Computed values

r²SCAN predicts that Ca2Cu5Si3 in Ibam has an average volume per atom of 16 Å³/atom.
r²SCAN predicts that Ca1 K1 O8 Re1 W1 in I-4 has an average volume per atom of 15 Å³/atom.